| Crystal | Space group | Method | Remark | Result |
|---|---|---|---|---|
| CdSbSc2Ti2 | I4mm | r²SCAN+rVV10 | another spin order may be lower | magnetic moment 3.70 μB/formula unit |
| La2MoO12Sb2W | P21 | r2SCAN meta-GGA | - | magnetic moment 0.00 μB per formula unit |
| CoCuRhW | F-43m | WC | doubtful; another spin order may be lower | net magnetic moment 0.70 μB/formula unit |
| RhNiPd4 | Amm2 | vdW-DF2 | another spin order may be lower | magnetic moment per formula unit 3.55 μB |
| Ba3MnSbF5 | P4/nmm | r²SCAN+U | - | net magnetic moment 0.00 μB per formula unit |
| NaNiO2 | P21/c | HSEsol | other calculations of this phase find no net moment | total magnetic moment per formula unit 1.0 μB |
| B6RhZr2 | Pbam | r2SCAN meta-GGA | - | total spin moment 0.00 μB/formula unit |
| NiZn2Al | Cmcm | r2SCAN meta-GGA | - | magnetic moment per formula unit 0.00 μB |
| calcium hydride bromide (CaHBr) | P4/nmm | optB86b-vdW | - | magnetic moment per formula unit 0.00 μB |
| HfIrCoAl | F-43m | optB86b-vdW | other calculations of this phase find no net moment | net magnetic moment 0.98 μB/formula unit |
| Sc3Co2NiC3 | Ama2 | r2SCAN meta-GGA | - | total spin moment 0.54 μB/formula unit |
| BIr3Lu | Pm-3m | DFT (PBE) | - | magnetic moment 0.00 μB per formula unit |
| Ba3CoO9V2 | P-3m1 | PBE+U | another spin order may be lower | magnetic moment 3.0 μB per formula unit |
| C4H10CuN12 | P21/c | r²SCAN+rVV10 | - | net magnetic moment 1.00 μB/formula unit |
| CuO8Zn7 | P4/mmm | DFT (PBEsol) | - | net magnetic moment 0.45 μB/formula unit |
| Al3LaPd2 | P6/mmm | DFT (PBE) | - | net magnetic moment 0.00 μB per formula unit |